Simulation summary

CsRbCr2Cl6 in P4/mmm
functional: r²SCAN+rVV10
net magnetic moment μ: 0.80 μB/atom

Lu3SiC in Pm-3m
functional: r²SCAN
net magnetic moment μ: 0.00 μB/atom

ThRhP in P63/mmc
functional: GGA-PBEsol
net magnetic moment μ: 0.00 μB/atom

CsNiF6 in R-3
functional: r²SCAN+U
net magnetic moment μ: 0.12 μB/atom

NiHfS2 in P21/m
functional: r²SCAN
net magnetic moment μ: 0.00 μB/atom

DyAgSe2 in P212121
functional: r²SCAN
remark: 4f moments left out
net magnetic moment μ: 0.00 μB/atom

Ni3Zn5 in P4/mmm
functional: r²SCAN
net magnetic moment μ: 0.00 μB/atom

PbI2 in Pbcn
functional: r²SCAN+rVV10
net magnetic moment μ: 0.00 μB/atom

HgIn2S4 in R3m
functional: r²SCAN+rVV10
net magnetic moment μ: 0.00 μB/atom

MoC in R3m
functional: r²SCAN
net magnetic moment μ: 0.00 μB/atom

Th2ReN3 in Immm
functional: r²SCAN+rVV10
net magnetic moment μ: 0.00 μB/atom

Nd2CoAlO6 in P21/c
functional: r²SCAN+U
remark: 4f moments left out
net magnetic moment μ: 0.00 μB/atom

LiSi2BO6 in I-42d
functional: GGA-PBE
net magnetic moment μ: 0.00 μB/atom

Cs5LiSb2 in P63/mmc
functional: GGA-PBE
net magnetic moment μ: 0.00 μB/atom

Ba3Cd2Sb2Te2 in R-3m
functional: r²SCAN+rVV10
net magnetic moment μ: 0.00 μB/atom

AgAs in P212121
functional: r²SCAN+rVV10
net magnetic moment μ: 0.00 μB/atom